Task: estimate the r²SCAN result for Y2FeNi [#38].
Answer: bulk modulus 69 GPa